Q: What does PBEsol+DMFT give for cobalt nickel germanide (Co2NiGe3) in P4/mmm?
A: The coefficient of the T-linear term in the electronic heat capacity is 21.060 mJ/(mol K²).

Q: What does PBEsol+DMFT give for calcium magnesium copper selenide (CaMg3CuSe5) in Imm2?
A: The coefficient of the T-linear term in the electronic heat capacity is 6.71 mJ/(mol K²).

Q: What does PBEsol+DMFT give for titanium oxide (Ti6O) in P-31c ((0001) in-plane biaxial strain of -1%)?
A: The coefficient of the T-linear term in the electronic heat capacity is 11.809 mJ/(mol K²).

Task: estimate the PBEsol+DMFT result for CoNi intermetallic in P4/mmm (SL with (m, n) = (3, 3)).
Answer: coefficient of the T-linear term in the electronic heat capacity 26.22 mJ/(mol K²)

Task: estimate the PBEsol+DMFT result for As4NbSe4Ta3 in C2.
Answer: coefficient of the T-linear term in the electronic heat capacity 15.11 mJ/(mol K²)

Task: estimate the PBEsol+DMFT result for RuCu4Au4 intermetallic in I4/mmm (in the RuCu4Ni4 lattice).
Answer: coefficient of the T-linear term in the electronic heat capacity 16.542 mJ/(mol K²)

Q: What does PBEsol+DMFT give for Nb2VCN2 in Cm?
A: The coefficient of the T-linear term in the electronic heat capacity is 8.364 mJ/(mol K²).

Task: estimate the PBEsol+DMFT result for the (110) surface of TiFeCoGa in F-43m (8.1 Å film).
Answer: coefficient of the T-linear term in the electronic heat capacity 14.980 mJ/(mol K²)